- dysprosium oxymolybdate [C2/c, no. 15], temperature: 300: r²SCAN+U lattice thermal conductivity along the most conductive direction at 300 K (BTE, r2SCAN+U) 3.49 W m⁻¹ K⁻¹, average lattice thermal conductivity of the isotopically pure crystal at 300 K (BTE, r2SCAN+U) 2.87 W m⁻¹ K⁻¹, relative weight of four-phonon processes in the scattering of heat-conducting phonons at 300 K (r2SCAN+U Boltzmann transport) 5.4 %, Λ_50 (r2SCAN+U phonon BTE, 300 K) 27.0 nm, a-axis lattice thermal conductivity κ_lat at 300 K (r2SCAN+U, phonon BTE) 2.78 W m⁻¹ K⁻¹, b-axis κ_L at 300 K from the phonon BTE with r2SCAN+U 2.44 W m⁻¹ K⁻¹